HSE06+D3 predicts that CdZn3S4 in I-42m has a magnetic moment per formula unit of 0.00 μB.
r2SCAN gives Ti5NbCuGe in Pmm2 a magnetic moment per formula unit of 0.00 μB.
r2SCAN predicts that W2NiB2 in Immm has a magnetic moment per formula unit of 0.00 μB.
PBEsol gives LaCrCoSi2 in P4/nmm a magnetic moment per formula unit of 0.00 μB.
r2SCAN gives Sc2Mo4Al3C3 in Cmcm a magnetic moment per formula unit of 0.00 μB.
r2SCAN+rVV10 predicts that sylvanite (AgAuTe4) has a magnetic moment per formula unit of 0.00 μB.
optB88-vdW predicts that Heusler Ni2TiAl has a magnetic moment per formula unit of 0.00 μB.
r2SCAN predicts that U2Co3Ge in P63/mmc (remark: the magnetic order is undecided) has a magnetic moment per formula unit of 0.00 μB.
r2SCAN+rVV10 predicts that Ga2AlSbTe6 in R-3m has a magnetic moment per formula unit of 0.00 μB.
LDA predicts that CoIr in P63/mmc (remark: not the ground state) has a magnetic moment per formula unit of 1.43 μB.
r2SCAN+rVV10 predicts that CdIn4I2Br4 in P4/mnc has a magnetic moment per formula unit of 0.00 μB.
r2SCAN+rVV10 predicts that TaVTi2Se8 in P-1 (remark: another spin order may be lower) has a magnetic moment per formula unit of 2.04 μB.
PBEsol+SOC predicts that Mn2FePb in P4/mmm (remark: another spin order may be lower) has a magnetic moment per formula unit of 7.99 μB.
HSE06 gives RuCo4Cu4 in I4/mmm (remark: another spin order may be lower) a magnetic moment per formula unit of 10.46 μB.
r2SCAN predicts that Sr4Sn11NbO16 in P1 has a magnetic moment per formula unit of 0.00 μB.
LDA predicts that full-Heusler ZrCo2Ga (remark: doubtful: the smearing may have much effect on the result) has a magnetic moment per formula unit of 0.37 μB.
r2SCAN gives Ca4Au3Ga in Pmm2 a magnetic moment per formula unit of 0.00 μB.
PBEsol predicts that manganosite (manganese monoxide) (remark: not the ground state) has a magnetic moment per formula unit of 4.51 μB.
PBEsol+SOC predicts that L21 FeCo2Ga has a magnetic moment per formula unit of 4.99 μB.
r2SCAN gives Tm5MgIn3 in P63/mcm (remark: 4f moments left out; the magnetic order is undecided) a magnetic moment per formula unit of 0.84 μB.
r2SCAN predicts that NH4Na2Tl3Be2InAlF14 in P1 has a magnetic moment per formula unit of 0.00 μB.
r2SCAN+rVV10 gives Cu7Ag3 in P4/mmm a magnetic moment per formula unit of 0.00 μB.
r2SCAN predicts that Ca2ScRuO6 in P21/c has a magnetic moment per formula unit of 0.00 μB.
WC gives LaFeO2S in P4/mmm (remark: another spin order may be lower) a magnetic moment per formula unit of 3.34 μB.